First-principles data

AlAs/AlAs0.75P0.25 on GaAs(001)
functional: HSE06+SOC
conduction-band edge of the second layer above that of the first layer: -0.120 eV
valence-band edge of the first layer above that of the second layer: 0.089 eV
calculated band gap of the first layer: 1.971 eV
calculated band gap of the second layer: 1.941 eV